Within r2SCAN meta-GGA, monoclinic ordered Hg0.5Cd0.5O (C2/m) is found to have an isochoric heat capacity CV at T = 50 K of 15.0 J/(mol K), an isochoric heat capacity CV at T = 100 K of 25.6 J/(mol K), an isochoric heat capacity CV at T = 200 K of 37.2 J/(mol K), an isochoric heat capacity CV at T = 298 K of 42.6 J/(mol K), an isochoric heat capacity CV at T = 600 K of 47.6 J/(mol K) and an isochoric heat capacity CV at T = 1000 K of 49.0 J/(mol K).
La(BF4)3 (P63/m) was studied in r2SCAN meta-GGA, where its isochoric heat capacity CV at T = 50 K equals 80 J/(mol K), its isochoric heat capacity CV at T = 100 K equals 147 J/(mol K), its isochoric heat capacity CV at T = 200 K equals 226 J/(mol K), its isochoric heat capacity CV at T = 298 K equals 277 J/(mol K), its isochoric heat capacity CV at T = 600 K equals 350 J/(mol K) and its isochoric heat capacity CV at T = 1000 K equals 379 J/(mol K).